Computed values

CaGaGe (calcium gallium germanide) (space group No. 194) by r2SCAN meta-GGA → mean Bader charge (Ca) 1.37 e, mean Bader charge (Ga) -0.29 e, mean Bader charge (Ge) -1.08 e
Na2AcOsO6 (sodium actinium osmium oxide) (space group No. 14) by r2SCAN meta-GGA → mean Bader charge (Na) 0.88 e, mean Bader charge (Ac) 2.31 e, mean Bader charge (Os) 2.81 e, mean Bader charge (O) -1.15 e